We ran DFT-LDA on a sheet of 3R-MoS2 (R3m) (4 layers) and found that its cleavage energy is 0.22 J m-2.

We ran PET-OMat-S+D3(BJ) (machine-learned potential) on a two-dimensional (2D) nanosheet of trigonal beryllium dichloride (BeCl2) (#164) (3 layers) and found that its cleavage energy is 0.23 J m-2.

We ran DFT-LDA on a two-dimensional (2D) nanosheet of 2H-tungsten(IV) telluride (1 layer) and found that its cleavage energy is 0.37 J m-2.

When a sheet of BiSb3Te6 (Cm) (2 layers) is calculated with PBE+D3(BJ), the cleavage energy is 0.47 J m-2.